First-principles data

Task: estimate the MACE-MPA-0 (machine-learned potential) result for NiIr<sub>2</sub> (Cmmm).
Answer: relative energy E<sub>rel</sub> (reference: I4/mmm ordering) 21.18 meV atom⁻¹